Zn8TeSe7 (space group #216); r2SCAN shifted to the HSE06 gap; n(0): 2.50; optical dielectric constant: 6.27; n at 589 nm: 2.74; direct optical absorption onset E_onset at 1 μm⁻¹: 2.16 eV; computed absorption edge offset above Eg: 0.03 eV; direct optical absorption onset E_onset at 10 μm⁻¹: 3.64 eV
rhombohedral Gd2Co7; DFT (r2SCAN); Drude plasma energy ħΩ_p: 2.63 eV; RMS Fermi velocity: 1.94 ×10⁵ m/s; figure of merit ρ0λ: 21.1 ×10⁻¹⁶ Ω m²; minimum plasma energy ħω_p: 2.48 eV; largest intraband plasma frequency: 2.70 eV; best-axis ρλ: 19.5 ×10⁻¹⁶ Ω m²
Sc2InAl3N6 (space group #25); HSE12s; computed largest energy gap near the Fermi level: 2.618 eV; computed HOMO-LUMO energy gap ΔEHL: 2.618 eV
ZnAl2SiP4 (space group #121); MACE-MPA-0+D3(BJ) (machine-learned potential); formation energy: -0.43 eV per atom